{"formula": "L11 PtCu", "sg": "R-3m", "xc": "LDA", "V/N [Å³/atom]": 13.0}
{"formula": "RhDySi", "sg": "No. 62", "xc": "r2SCAN", "V/N [Å³/atom]": 17.8}